First-principles data

At the r2SCAN+rVV10 level, monoclinic K3Ag3Ta2S8 (No. 15) shows an enthalpy of formation of -1.03 eV per atom.